Calculated properties

1. ZnBeTe2 in P-4m2, bands: hse06, direction: fastest, kelvin: 300, field: 100, length: 50: ensemble Monte Carlo (on r2SCAN's valleys corrected by HSE06) peak drift velocity v_p of electrons 1.07 10⁷ cm/s, field E at which electron v_d reaches 90% of v_max 33 kV/cm, electron drift velocity reduction from E_peak to 2E_peak 14 %, electron drift velocity at 100 kV/cm 0.94 10⁷ cm/s, electron ⟨E⟩ at 100 kV/cm 0.266 eV, mean electron velocity over the first 50 nm of travel (E = 100 kV/cm) 1.28 10⁷ cm/s